DFT results

Be2PN3 [Cmc21], Be self-interstitial (Be_i), under the most favorable growth conditions for the defect / r2SCAN with HSE06 band edges / defect formation energy at mid-gap 4.11 eV
Y4GeO8 [Pnma], Ge self-interstitial (Ge_i), under the most favorable growth conditions for the defect / r2SCAN with HSE06 band edges (remark: further charges may be stable) / defect formation energy at mid-gap 3.35 eV
Bi2GeS4 [R-3m], S vacancy (VS), Wyckoff 6c, x = 0, y = 0, z = 0.13, in the chemical potential limit that most favors the defect / r2SCAN+rVV10 with HSE06 band edges (remark: further charges may be stable; By its imaginary polar vibration the perfect crystal would distort at 0 K, and these numbers are for the undistorted form) / defect formation energy at mid-gap 0.17 eV
4H-SiC [P63mc], La at the Si position (LaSi), Wyckoff position 2a at (0, 0, 0), chemical potentials most favourable to the defect / r2SCAN with HSE06 band edges / defect formation energy at mid-gap 6.01 eV